AlCrV2O8 in C2/m; r²SCAN+U; ρ 3.76 g/cm3; E$_{hull}$ (compound itself excluded from the hull) 20 meV per atom
amorphous Hf40Zr33Ta27 oxide; r²SCAN+rVV10 (remark: a learned potential made the glass); mass density 7.806 g/cm3; elastic modulus 134 GPa; mean cation coordination number 6.35; average bond distance 2.085 Å; energy of formation ΔE$_f$ -3.50 eV/atom
Sn$_{12}$Ge$_{21}$Se$_{67}$ glass; r²SCAN+rVV10 (remark: a learned potential made the glass); mass density 4.478 g/cm3; elastic modulus 17.438 GPa; mean coordination number 2.630; average bond distance 2.445 Å; energy of formation ΔE$_f$ -0.230 eV/atom
GeN2 in I-4m2; r2SCAN; ρ 5.01 g/cm3; E$_{coh}$ per atom 3.90 eV/atom
Sm$_2$Ga$_3$Ge in Pmm2; r²SCAN+rVV10; ρ 7.63 g/cm3; E$_{hull}$ (compound itself excluded from the hull) -6 meV per atom; electronic DOS g(E$_F$) 0.29 per eV per atom
Ba3LaH9 in P3m1; r2SCAN; ρ 4.04 g/cm3; E$_{hull}$ (compound itself excluded from the hull) 35 meV per atom; E$_{coh}$ per atom 3.01 eV/atom
PbSi$_4$O$_9$ in C2; HSE06; ρ 4.939 g/cm3; mean NN distance 1.690 Å; a 7.057 Å; cell length b 11.11 Å; lattice constant c 4.355 Å; conventional unit cell angle β 114.1 degrees
Sr$_3$ScCrO$_6$ in R$\bar{3}$c; r2SCAN; ρ 5.11 g/cm3; E$_{hull}$ (compound itself excluded from the hull) -52 meV per atom; E$_{coh}$ per atom 5.87 eV/atom
PdCr2Te4 in C2/m; PBEsol (remark: not the ground state); ρ 7.569 g/cm3; mean NN distance 2.684 Å; a 13.48 Å; cell length b 3.949 Å; lattice constant c 6.746 Å; conventional unit cell angle β 118.3 degrees
rock-salt ZnO; PBEsol; ρ 6.964 g/cm3; mean NN distance 2.133 Å; a 4.266 Å; Zn–neighbour distance averaged over the 6 closest atoms 2.133 Å; vs expt.: density = 6.91 g/cm³ (rock salt), a = 4.28 Å (NaCl type)
CuCo$_4$InTe$_8$ in F$\bar{4}$3m; r2SCAN; ρ 7.17 g/cm3; E$_{hull}$ (compound itself excluded from the hull) 73 meV per atom; E$_{coh}$ per atom 3.24 eV/atom
Y3ScPt4 in P4/mmm; r2SCAN; ρ 11.20 g/cm3; mean NN distance 2.946 Å; a 3.430 Å; lattice constant c 13.77 Å; average Pt-site bond length (14 nearest neighbors) 3.172 Å
Cd2Al2Te4Se in P-3m1; r²SCAN+D3(BJ); ρ 5.429 g/cm3; mean NN distance 2.684 Å; a 4.203 Å; lattice constant c 17.35 Å; mean distance between the Te site and its first-shell neighbors 2.652 Å
CuSn$_4$ in Ccce; r2SCAN; ρ 7.461 g/cm3; mean NN distance 2.775 Å; a 6.314 Å; cell length b 12.01 Å; lattice constant c 6.318 Å; Cu–neighbour distance averaged over the 8 closest atoms 2.779 Å
CoTiTe in F$\bar{4}$3m; r2SCAN; ρ 7.65 g/cm3; E$_{hull}$ (compound itself excluded from the hull) 215 meV per atom; E$_{coh}$ per atom 4.25 eV/atom; electronic DOS g(E$_F$) 1.15 per eV per atom
Li$_2$IrTeSe$_5$ in P2$_1$/c; r2SCAN; ρ 6.32 g/cm3; E$_{hull}$ (compound itself excluded from the hull) 62 meV per atom; E$_{coh}$ per atom 3.37 eV/atom; electronic DOS g(E$_F$) 0.39 per eV per atom